Simulation summary

Crystal  Space group  System  Method  Remark  Result
Ta3Ru5B2  P4/mbm  negative charge carriers (e⁻)  r2SCAN+SOC  The undoped crystal's own electrons and holes change the coefficient by 10 μV/K or more up to 10²¹ per cm³ at 300 K, up to 10²¹ at 600 K and up to 10²¹ at 900 K, and the second set's often at heavier doping and lower temperature too. Those values hang on the overlap, and on giving electrons and holes the same relaxation time. r2SCAN can close a real gap. HSE06 gives these bands no gap  900 K Seebeck coefficient when doped to 1e+18 carriers per cubic centimeter -7 uV/K; 900 K Seebeck coefficient when doped to 1e+19 carriers per cubic centimeter -7 uV/K; 900 K Seebeck coefficient when doped to 1e+20 carriers per cubic centimeter -8 uV/K; 900 K Seebeck coefficient when doped to 1e+21 carriers per cubic centimeter -11 uV/K
indium oxide (In2O3)  Pnma  negative charge carriers (e⁻)  r2SCAN+SOC  The undoped crystal's own electrons and holes change the coefficient by 10 μV/K or more up to 10¹⁸ per cm³ at 900 K, and the second set's often at heavier doping and lower temperature too. Those values hang on the gap, and on giving electrons and holes the same relaxation time. r2SCAN usually makes a gap too narrow. HSE06 gives these bands a gap of 1.68 eV  900 K Seebeck coefficient when doped to 1e+18 carriers per cubic centimeter -376 uV/K; 900 K Seebeck coefficient when doped to 1e+19 carriers per cubic centimeter -208 uV/K; 900 K Seebeck coefficient when doped to 1e+20 carriers per cubic centimeter -73 uV/K
Ba3LaScS6  R-3c  positive charge carriers (holes)  HSE06+SOC  -  900 K Seebeck coefficient when doped to 1e+18 carriers per cubic centimeter 796 uV/K; 900 K Seebeck coefficient when doped to 1e+19 carriers per cubic centimeter 598 uV/K; 900 K Seebeck coefficient when doped to 1e+20 carriers per cubic centimeter 400 uV/K; 900 K Seebeck coefficient when doped to 1e+21 carriers per cubic centimeter 207 uV/K
BaZn2Si2O7  Cmcm  electrons  r2SCAN+SOC  -  900 K Seebeck coefficient when doped to 1e+18 carriers per cubic centimeter -527 uV/K; 900 K Seebeck coefficient when doped to 1e+19 carriers per cubic centimeter -330 uV/K; 900 K Seebeck coefficient when doped to 1e+20 carriers per cubic centimeter -150 uV/K
minrecordite (CaZn(CO3)2)  -  positive charge carriers (holes)  HSE06+SOC  -  900 K Seebeck coefficient when doped to 1e+18 carriers per cubic centimeter 858 uV/K; 900 K Seebeck coefficient when doped to 1e+19 carriers per cubic centimeter 659 uV/K; 900 K Seebeck coefficient when doped to 1e+20 carriers per cubic centimeter 461 uV/K; 900 K Seebeck coefficient when doped to 1e+21 carriers per cubic centimeter 264 uV/K
Ba2YCu5S6  C2/m  positive charge carriers (holes)  HSE06+SOC  -  900 K Seebeck coefficient when doped to 1e+18 carriers per cubic centimeter 687 uV/K; 900 K Seebeck coefficient when doped to 1e+19 carriers per cubic centimeter 489 uV/K; 900 K Seebeck coefficient when doped to 1e+20 carriers per cubic centimeter 297 uV/K; 900 K Seebeck coefficient when doped to 1e+21 carriers per cubic centimeter 132 uV/K
Sr6TeSe3S2  C2/m  electrons  HSE06+SOC  -  900 K Seebeck coefficient when doped to 1e+18 carriers per cubic centimeter -629 uV/K; 900 K Seebeck coefficient when doped to 1e+19 carriers per cubic centimeter -431 uV/K; 900 K Seebeck coefficient when doped to 1e+20 carriers per cubic centimeter -238 uV/K; 900 K Seebeck coefficient when doped to 1e+21 carriers per cubic centimeter -77 uV/K
monocalcium aluminate (CaAl2O4)  P2_1/m  negative charge carriers (e⁻)  r2SCAN+SOC  -  900 K Seebeck coefficient when doped to 1e+18 carriers per cubic centimeter -760 uV/K; 900 K Seebeck coefficient when doped to 1e+19 carriers per cubic centimeter -561 uV/K; 900 K Seebeck coefficient when doped to 1e+20 carriers per cubic centimeter -363 uV/K; 900 K Seebeck coefficient when doped to 1e+21 carriers per cubic centimeter -169 uV/K
TbAgSe2  I4_1md  positive charge carriers (holes)  r2SCAN+SOC  The undoped crystal's own electrons and holes change the coefficient by 10 μV/K or more up to 10¹⁸ per cm³ at 900 K, and the second set's often at heavier doping and lower temperature too. Those values hang on the gap, and on giving electrons and holes the same relaxation time. r2SCAN usually makes a gap too narrow. In the DFT code and without spin-orbit coupling, HSE06 gives these bands a gap of 1.43 eV  900 K Seebeck coefficient when doped to 1e+18 carriers per cubic centimeter 627 uV/K; 900 K Seebeck coefficient when doped to 1e+19 carriers per cubic centimeter 476 uV/K; 900 K Seebeck coefficient when doped to 1e+20 carriers per cubic centimeter 279 uV/K; 900 K Seebeck coefficient when doped to 1e+21 carriers per cubic centimeter 92 uV/K
Cu2GaAlTe4  I-4  negative charge carriers (e⁻)  HSE06+SOC  -  900 K Seebeck coefficient when doped to 1e+18 carriers per cubic centimeter -602 uV/K; 900 K Seebeck coefficient when doped to 1e+19 carriers per cubic centimeter -406 uV/K; 900 K Seebeck coefficient when doped to 1e+20 carriers per cubic centimeter -226 uV/K; 900 K Seebeck coefficient when doped to 1e+21 carriers per cubic centimeter -94 uV/K
BaLaAgTe2Se  Cmcm  positive charge carriers (holes)  r2SCAN+SOC  -  900 K Seebeck coefficient when doped to 1e+18 carriers per cubic centimeter 646 uV/K; 900 K Seebeck coefficient when doped to 1e+19 carriers per cubic centimeter 452 uV/K; 900 K Seebeck coefficient when doped to 1e+20 carriers per cubic centimeter 260 uV/K; 900 K Seebeck coefficient when doped to 1e+21 carriers per cubic centimeter 101 uV/K
barium calcium tantalate (Ba3CaTa2O9)  P-3m1  positive charge carriers (holes)  HSE06+SOC  -  900 K Seebeck coefficient when doped to 1e+18 carriers per cubic centimeter 840 uV/K; 900 K Seebeck coefficient when doped to 1e+19 carriers per cubic centimeter 642 uV/K; 900 K Seebeck coefficient when doped to 1e+20 carriers per cubic centimeter 444 uV/K; 900 K Seebeck coefficient when doped to 1e+21 carriers per cubic centimeter 245 uV/K
BaSrTa2O7  Immm  positive charge carriers (holes)  r2SCAN+SOC  -  900 K Seebeck coefficient when doped to 1e+18 carriers per cubic centimeter 769 uV/K; 900 K Seebeck coefficient when doped to 1e+19 carriers per cubic centimeter 571 uV/K; 900 K Seebeck coefficient when doped to 1e+20 carriers per cubic centimeter 373 uV/K; 900 K Seebeck coefficient when doped to 1e+21 carriers per cubic centimeter 182 uV/K
Ba2Lu2O5  Ima2  electrons  HSE06+SOC  -  900 K Seebeck coefficient when doped to 1e+18 carriers per cubic centimeter -554 uV/K; 900 K Seebeck coefficient when doped to 1e+19 carriers per cubic centimeter -357 uV/K; 900 K Seebeck coefficient when doped to 1e+20 carriers per cubic centimeter -173 uV/K
Cu2HgSnS4  I-42m  electrons  HSE06+SOC  -  900 K Seebeck coefficient when doped to 1e+18 carriers per cubic centimeter -338 uV/K; 900 K Seebeck coefficient when doped to 1e+19 carriers per cubic centimeter -195 uV/K; 900 K Seebeck coefficient when doped to 1e+20 carriers per cubic centimeter -79 uV/K
thorium triselenide (ThSe3)  P2_1/m  positive charge carriers (holes)  HSE06+SOC  -  900 K Seebeck coefficient when doped to 1e+18 carriers per cubic centimeter 777 uV/K; 900 K Seebeck coefficient when doped to 1e+19 carriers per cubic centimeter 578 uV/K; 900 K Seebeck coefficient when doped to 1e+20 carriers per cubic centimeter 380 uV/K; 900 K Seebeck coefficient when doped to 1e+21 carriers per cubic centimeter 184 uV/K